| Compound | Symmetry | Case | Theory | Remark | Result | observed |
|---|---|---|---|---|---|---|
| R-3 BaSnF6 (11-20) deposited on Fm-3m GeTe (111) | - | - | r²SCAN+rVV10 with HSE06 band edges | - | valence band offset (BaSnF6 relative to GeTe) -6.74 eV; conduction band offset (BaSnF6 relative to GeTe) 0.73 eV | - |
| F6HoNaRb2 | I4/m | Nd(Na), in the growth that favours it most | r²SCAN with HSE06 band edges | - | formation energy at the VBM for charge state +2 -12.65 eV; formation energy at the VBM for charge state +1 -5.45 eV; formation energy at the VBM for charge state 0 2.50 eV; formation energy at the VBM for charge state -1 10.74 eV; formation energy at the VBM for charge state -2 19.95 eV | - |
| Ga2In4LaPd | P4/mmm | - | r2SCAN | - | near-Fermi-level density of states (DOS, window half-width ≈ 0.2 eV) 0.277 states/eV per atom | - |
| Ti3Co2Ni | P4/mmm | - | r2SCAN | - | largest sphere-integrated spin magnetisation 1.43 Bohr magnetons | - |
| La3SnS2 | Immm | - | r²SCAN+rVV10 | - | ρλ along the worst axis 32.4 ×10⁻¹⁶ Ω m² | - |
| (NH4)2SO3·H2O | P21/c | - | r²SCAN+rVV10 | - | EFG Vzz (S) -20.4 ×10²¹ V/m²; EFG asymmetry (S) 0.01; unsigned quadrupole coupling constant (QCC) of S 34.2 MHz; S NQR frequency ν_NQR (highest line) 17.1 MHz | - |
| CoO24P6Ti3V2 | P1 | - | r²SCAN+U | - | E_hull 27 meV per atom; crystallographic density Dx 3.31 g cm⁻³ | - |
| double perovskite AlNbO6Sr2 | - | Zn(Al), 1 in 4 | PBEsol | - | highest spin moment of any atom 0.170 Bohr magnetons | - |
| Al7Mg3Rh2 | C2/c | - | r2SCAN | - | EFG Vzz (Rh) -1.61 ×10²¹ V/m²; EFG asymmetry (Rh) 0.65 | - |
| As3CsO8 | C2/c | at 600 K | r2SCAN | - | intragrain lattice thermal conductivity along a for a grain size of 100 nm 1.2 W m⁻¹ K⁻¹; intragrain lattice thermal conductivity along b for a grain size of 100 nm 1.2 W m⁻¹ K⁻¹; intragrain lattice thermal conductivity along c for a grain size of 100 nm 1.8 W m⁻¹ K⁻¹ | - |
| CaNiGe2 | Cmcm | - | r2SCAN | - | volume 18.2 Å³ per atom | - |
| AlAs2K2Na | Ibam | - | Boltzmann equation in r²SCAN+rVV10 | - | relative coherence contribution to the lattice thermal conductivity at 300 K (BTE, r2SCAN) 5.00 %; κph anisotropy ratio (max/min, 300 K, r2SCAN-BTE) 2.42; worst-direction phonon thermal conductivity kph at 300 K (Boltzmann transport, r2SCAN) 1.42 W m⁻¹ K⁻¹; mean relative phonon linewidth at 300 K (BTE, r2SCAN) 1.50 %; mean phonon thermal conductivity κph at 300 K calculated using r2SCAN with van der Waals corrections 2.39 W m⁻¹ K⁻¹ | - |
| AgAlSe2 | R-3m | on the lattice of AgAlS2 | r2SCAN | - | lowest zone-center optical phonon frequency (negative if imaginary) -30.06 1/cm; average ε∞ 7.471; polarization-averaged long-wavelength refractive index 2.733 | unstrained AgAlSe2 (chalcopyrite, I-42d): refractive index = 2.47 |
| NbPdTa6 | Cmmm | - | r2SCAN | - | ε1 at 633 nm -13; imaginary part of the dielectric function at 633 nm 24 | - |
| LiMgPdSn-type AlCoFeTi | - | - | r²SCAN + spin-orbit coupling | The undoped crystal's own electrons and holes change the coefficient by 10 μV/K or more up to 10¹⁹ per cm³ at 600 K and up to 10²⁰ at 900 K, and the second set's often at heavier doping and lower temperature too. Those values hang on the gap, and on giving electrons and holes the same relaxation time. HSE06 gives these bands a gap of 1.43 eV | Seebeck coefficient at zero doping and 300 K with 1/τ(E) ∝ DOS(E) 643 μV K⁻¹; Seebeck coefficient at zero doping and 600 K with 1/τ(E) ∝ DOS(E) 336 μV K⁻¹; Seebeck coefficient at zero doping and 900 K with 1/τ(E) ∝ DOS(E) 227 μV K⁻¹ | - |
| CuRh2Ti | P4/mmm | - | HSE06 | - | volume 13.4 Å³ per atom | - |